We ran r²SCAN+rVV10 with HSE06 band edges on a nitrogen-for-sulfur substitution (NS) in Cd$_3$TeS$_2$ (space group Fdd2) (crystallographic site 8a located at 0, 0, 0.64) (remark: further charges may be stable) and found that its transition level above valence band (0/-1) is 0.34 eV and its transition level below conduction band (0/-1) is 1.33 eV. When As vacancy in InAsS3 (space group Cmc21) is calculated with HSE, the transition level above valence band (-1/-3) is 0.64 eV and the transition level below conduction band (-1/-3) is 0.86 eV. When a silicon vacancy (VSi) in InSiTe (space group R-3m) is calculated with r²SCAN+rVV10 with HSE06 band edges (remark: further charges may be stable), the transition level above valence band (-1/-2) is 0.38 eV and the transition level below conduction band (-1/-2) is 0.52 eV. When an arsenic–zinc defect pair (AsSi–ZnSi) in diamond cubic silicon (space group Fd-3m) is calculated with HSE, the transition level above valence band (+1/0) is 0.01 eV, the transition level below conduction band (+1/0) is 1.13 eV, the transition level above valence band (0/-1) is 0.32 eV and the transition level below conduction band (0/-1) is 0.82 eV. We ran HSE on an arsenic antisite on the gallium site (AsGa) in ordered In$_{0.125}$Ga$_{0.875}$As (space group F-43m) (24g site at (0.0, 0.25, 0.25)) (remark: further charges may be stable) and found that its transition level above valence band (+2/+1) is 0.40 eV, its transition level below conduction band (+2/+1) is 0.65 eV, its transition level above valence band (+1/0) is 0.74 eV and its transition level below conduction band (+1/0) is 0.31 eV. When a scandium-for-zirconium substitution (ScZr) in 1T-zirconium diselenide (space group P-3m1) is calculated with HSE, the transition level above valence band (0/-1) is 0.00 eV and the transition level below conduction band (0/-1) is 0.96 eV. When a lithium-for-mercury substitution (LiHg) in HgCd$_2$Te$_3$ (space group Cmc2$_1$) is calculated with r²SCAN+rVV10 with HSE06 band edges, the transition level above valence band (0/-1) is 0.04 eV and the transition level below conduction band (0/-1) is 1.02 eV. When a fluorine-for-selenium substitution (FSe) in rocksalt barium selenide is calculated with DD-RSH-CAM, the transition level above valence band (+1/0) is 3.40 eV and the transition level below conduction band (+1/0) is 0.04 eV. When H in an interstitial position in BiGaIr2S6 (space group P2_1/m, No. 11) is calculated with r²SCAN with HSE06 band edges, the transition level above valence band (+1/-1) is 1.01 eV and the transition level below conduction band (+1/-1) is 0.63 eV. We ran r²SCAN+rVV10 with HSE06 band edges on N on Te's site in Cu2GaAlTe4 (space group I-4) and found that its transition level above valence band (0/-1) is 0.04 eV and its transition level below conduction band (0/-1) is 1.55 eV. When a bismuth antisite on the indium site (BiIn) in Bi$_3$InMo$_2$O$_{12}$ (space group C2/c) is calculated with r²SCAN with HSE06 band edges (remark: further charges may be stable), the transition level above valence band (+2/0) is 1.38 eV and the transition level below conduction band (+2/0) is 2.58 eV. We ran r²SCAN+rVV10 with HSE06 band edges on interstitial H in h-BN (space group P63/mmc) (remark: The perfect crystal gains by a distortion that a defect or a carrier set off in another calculation, so it is probably unstable at 0 K, and these numbers are for the undistorted form) and found that its transition level above valence band (+1/-1) is 2.81 eV and its transition level below conduction band (+1/-1) is 2.06 eV. We ran HSE on a lanthanum–yttrium defect pair (LaHf–YZr) in ordered Hf$_{0.5}$Zr$_{0.5}$O$_2$ (space group Pc) (alloy in an ordered configuration) (remark: the host may rearrange around La_Hf–Y_Zr(+1)) and found that its transition level above valence band (+1/0) is 0.57 eV and its transition level below conduction band (+1/0) is 5.02 eV. When Ho on Cu's site in BaCu2SnS4 (space group P3121) is calculated with r²SCAN with HSE06 band edges (remark: further charges may be stable; 4f levels left out), the transition level above valence band (+2/0) is 0.92 eV, the transition level below conduction band (+2/0) is 0.68 eV, the transition level above valence band (0/-2) is 1.51 eV and the transition level below conduction band (0/-2) is 0.09 eV. We ran DD-RSH-CAM on a silicon-for-gallium substitution (SiGa) in ordered AgGa$_{0.5}$Al$_{0.5}$Se$_2$ (space group I-4) and found that its transition level above valence band (+1/0) is 2.39 eV and its transition level below conduction band (+1/0) is 0.02 eV. When In on Hg's site in HgTe (space group P3221) is calculated with HSE, the transition level above valence band (+1/0) is 0.95 eV and the transition level below conduction band (+1/0) is 0.00 eV.